DFT results

| Compound | Symmetry | Functional | on-site magnetic moment m_Mn [μB] | on-site magnetic moment m_Se [μB] |
|---|---|---|---|---|
| Mn2Se2S | R-3m | r²SCAN+rVV10 | 3.90 | -0.14 |